First-principles data

- orthorhombic BaPd(010) grown on cubic BeS(110): r²SCAN+rVV10 (remark: this method failed a lab check: work of separation) interface separation energy 0.429 J m⁻²
- hexagonal Yb3Si5(10-11) grown on tetragonal SrO2(001): r²SCAN+rVV10 (remark: this method failed a lab check: work of separation) interface separation energy 4.79 J m⁻²